First-principles data

According to DFT-r2SCAN, Sc2Ti4Al3C3 (C2/c) (remark: metallic, and in good metals electrons carry most of the heat) has a bulk over shear modulus of 1.28, a longitudinal sound speed of 8.36 km/s, a transverse sound speed of 5.17 km/s, a mean sound speed of 5.70 km/s, a Debye temperature of 693 K and a minimum lattice thermal conductivity of 1.7 W/(m K).
At the DFT-r2SCAN level, Rh3Sb (I4/mmm) shows an energy of formation of -0.22 eV per atom.
According to DFT-r2SCAN, monoclinic Cu7Nb3O18Ta2V(11-3) surface (C2/m) has a surface energy of 0.72 J/m².
At the DFT-r2SCAN level, the (001) facet of tetragonal molybdenum iridium nickel germanide (Mo2IrNiGe2) (P-4m2) (6.3 Å film) shows a net moment of 0.40 μB per atom.
According to DFT-PBEsol, rhombohedral ordered Mg0.2Cd0.8S0.4Se0.6 (R3m) (-4.5% uniaxial strain along [0001]) (remark: doubtful) has a mean electronic relative permittivity of 6.744 and a long-wavelength refractive index (mean over directions) of 2.597.
According to DFT-r2SCAN, triclinic calcium iron nitride (Ca3Fe3N5) (P-1) has a bulk modulus of 110 GPa.
According to DFT-r2SCAN, orthorhombic strontium zinc oxide (SrZn2O3) (Immm) has an energy above hull of 33 meV/atom, a cohesive energy of 4.27 eV/atom and a density of 5.99 g/cm³.
At the DFT-r2SCAN level, A15 GeMo3 shows a reflectance (450 nm) of 61 %, a reflectance (550 nm) of 58 %, a reflectance (633 nm) of 58 % and a reflectance (650 nm) of 58 %.
According to DFT-r2SCAN, orthorhombic intermetallic Ca2AgGa5 (Cmcm) has a states at the Fermi level of 0.35 per eV per atom.
According to r²SCAN+rVV10, orthorhombic sodium barium hydride (Na2BaH4) (Cmcm) has an electron mass (along a) of 0.42 m_e, an electron mass (along b) of 0.85 m_e and an electron mass (along c) of 5.4 m_e.
According to r²SCAN with HSE06 band edges, a nitrogen-on-oxygen substitution in tetragonal strontium magnesium tungsten oxide (Sr2MgWO6) (I4/m) (site 4e at 0 0 0.26) (remark: further charges may be stable) has a transition level below conduction band (+3/+2) of 3.88 eV, a transition level above valence band (+2/0) of 1.48 eV, a transition level below conduction band (+2/0) of 2.98 eV, a transition level above valence band (0/-1) of 1.64 eV and a transition level below conduction band (0/-1) of 2.82 eV.
At the revPBE level, α-BeH2 (Ibam) shows a bulk modulus of 19 GPa.